1. Cu4TiS4 (space group I-42m): r²SCAN vibrational free energy (50 K) 38 meV/atom, vibrational free energy (100 K) 35 meV/atom, vibrational free energy (200 K) 18 meV/atom, vibrational free energy (298 K) -8 meV/atom, vibrational free energy (600 K) -132 meV/atom, vibrational free energy (1000 K) -354 meV/atom